{"compound": "Zr9Cr4Fe", "space_group": "P63/mmc", "method": "DFT (r2SCAN)", "total spin moment [μB/formula unit]": 4.68}
{"compound": "jalpaite Ag₃CuS₂", "method": "DFT (r2SCAN)", "total spin moment [μB/formula unit]": 0.00}
{"compound": "Mg1 Sc2 Te6 W1", "space_group": "P1̄", "method": "DFT (r2SCAN)", "total spin moment [μB/formula unit]": 0.00}
{"compound": "Ge4 Mg1 Ni8 Zn11", "space_group": "Cm", "method": "r2SCAN+rVV10", "total spin moment [μB/formula unit]": 0.00}
{"compound": "V3Co3Ga2", "space_group": "Pn-3m", "method": "DFT (r2SCAN)", "total spin moment [μB/formula unit]": 2.63}
{"compound": "Ga1 Sc3 Zn3", "space_group": "Imm2", "method": "DFT (r2SCAN)", "total spin moment [μB/formula unit]": 0.00}
{"compound": "Ir2 Mg3 P2", "space_group": "Cmcm", "method": "DFT (r2SCAN)", "total spin moment [μB/formula unit]": 0.00}
{"compound": "B2 Lu1 O6 Y1", "space_group": "P2₁/c", "method": "DFT-PBE", "total spin moment [μB/formula unit]": 0.00}
{"compound": "MnGa12", "space_group": "Im-3", "method": "DFT-PBEsol", "total spin moment [μB/formula unit]": 0.44}
{"compound": "Co4 Ir2 Mo1 Nb1", "space_group": "Cmmm", "method": "BEEF-vdW", "remark": "another spin order may be lower", "total spin moment [μB/formula unit]": 1.20}
{"compound": "Al3 Ge3 La1", "space_group": "R3̄", "method": "DFT (r2SCAN)", "total spin moment [μB/formula unit]": 0.00}
{"compound": "As2 Cd3 Ga2 P2 S4 Si2", "space_group": "Pc", "method": "DFT (r2SCAN)", "total spin moment [μB/formula unit]": 0.00}